Within DFT (r2SCAN), MnLaBaTe4 (#11) (remark: With all its spins parallel, the crystal lies 84 meV per spin above this order in r2SCAN+rVV10, which is far more than in the model. So its spins don't follow the model, and none of these values can be relied on) is found to have a Curie–Weiss θ of -197 K. Within r2SCAN+U, RuCoSr4O8 (#65) is found to have a Curie–Weiss θ of 156 K. TiCoRbSe3 (#11) was studied in DFT (r2SCAN), where its Curie–Weiss θ equals -244 K. CrMg5Se6 (#12) was studied in DFT (r2SCAN), where its Curie–Weiss θ equals -0.097 K. Sc3Mg4In (Immm) was studied in DFT (r2SCAN), where its Curie–Weiss θ equals 149 K. Within r2SCAN+U, MnZnLa2O6 (#12) is found to have a Curie–Weiss θ of -13 K. CrMgP2O7 (#2) was studied in r2SCAN+U, where its Curie–Weiss θ equals 0.88 K. Within r2SCAN+U+rVV10, Al2MnI4Br4 (#12) is found to have a Curie–Weiss θ of -3.0 K. Co2SiO4 (Fd-3m) was studied in r2SCAN+U, where its Curie–Weiss θ equals 68 K. Experiment gives Co2SiO4 (orthorhombic, Pnma) a Curie-Weiss temperature of -65 K. Within r2SCAN+U+rVV10, TcCuCl6 (#12) is found to have a Curie–Weiss θ of -47 K. Within r2SCAN+rVV10, CrPTeS3 (#12) is found to have a Curie–Weiss θ of 21 K. RuBiBa2O6 (#225) was studied in DFT (r2SCAN), where its Curie–Weiss θ equals -152 K.